Simulation summary

PBE+D3(BJ) run on NaSbBr2Cl2 (Pm) finished: cell volume (Z = 1) = 177.4 Å³
MACE-MPA-0 (machine-learned potential) run on hafnium lead carbide (P63/mmc) finished: cell volume (Z = 2) = 143.0 Å³, volume per atom = 17.87 Å³
r²SCAN+rVV10 run on Zn(OH)Br (Pna21) finished: cell volume = 273.0 Å³, number of formula units Z = 4, volume per atom = 17.06 Å³
HSE06 hybrid DFT run on CuMg2InW4O16 (C2) finished: cell volume = 687.4 Å³, number of atoms in the cell = 48, volume per atom = 14.32 Å³
r²SCAN+rVV10 run on Li8AsCl5 (C2/m) finished: cell volume (Z = 2) = 550.5 Å³
MACE-MPA-0 (machine-learned potential) run on Cd-In compound Cd3In (R-3m) (remark: doubtful: it relaxed to a cell whose proportions differ from the given one's by over 8%) finished: cell volume (hexagonal axes) = 288.5 Å³, number of atoms in the cell = 12
SevenNet-l3i5 (machine-learned potential) run on In4GaP4As (Cm) finished: cell volume = 518.0 Å³, number of atoms in the cell = 20, volume per atom = 25.90 Å³
r2SCAN meta-GGA run on RbTb(SeO4)2 (P-3) finished: cell volume = 215.3 Å³, number of formula units Z = 1
PET-MAD-S 1.6 (machine-learned potential) run on Sn3SiO8 (P2/m) finished: cell volume (12 atoms) = 131.7 Å³
MACE-MPA-0 (machine-learned potential) run on Ca4Co3NiO4 (Fmmm) finished: cell volume (48 atoms) = 758.4 Å³
r²SCAN+U run on manganese iron fluoride MnFe2F6 (P42/mnm) finished: cell volume (18 atoms) = 226.3 Å³
GGA-PBEsol run on Sc-Pt-Pd-Cd compound ScPtPdCd (I-4m2) finished: cell volume (Z = 2) = 133.3 Å³
PET-MAD-S 1.6 (machine-learned potential) run on zinc-blende ZnSe (F-43m) finished: cell volume = 181.8 Å³, number of atoms in the cell = 8
r2SCAN meta-GGA run on vanadium molybdenum nitride V6Mo13N20 (P-31m) finished: cell volume (117 atoms) = 1127 Å³
BLYP run on CoAl2 (P-3m1) finished: cell volume (Z = 1) = 43.27 Å³, volume per atom = 14.42 Å³
HSE06 hybrid DFT run on lanthanum tungsten oxide La6WO12 (R-3) finished: cell volume (hexagonal axes) = 907.4 Å³, number of atoms in the cell = 57
GGA-PBEsol run on vanadium molybdenum nitride VMoN2 (Pmm2) finished: cell volume = 36.63 Å³, number of atoms in the cell = 4
r2SCAN meta-GGA run on CaMgPd (P-62m) finished: cell volume (9 atoms) = 200.6 Å³
r2SCAN meta-GGA run on tetragonal platinous sulfide finished: cell volume (Z = 2) = 74.63 Å³, volume per atom = 18.66 Å³
r2SCAN meta-GGA run on Ba2PtSi (Amm2) finished: cell volume (Z = 2) = 251.1 Å³, volume per atom = 31.39 Å³
r2SCAN meta-GGA run on C15b YMgNi4 finished: cell volume (Z = 4) = 334.8 Å³
GGA-PBE run on barium nickel arsenide BaNi2As2 (C2/m) finished: cell volume = 204.7 Å³, number of formula units Z = 2
r²SCAN+rVV10 run on ScSbS3 (P21/m) finished: cell volume (Z = 2) = 255.1 Å³
r2SCAN meta-GGA run on platinum boride Pt2B (Pnnm) finished: cell volume = 78.55 Å³, number of atoms in the cell = 6, volume per atom = 13.09 Å³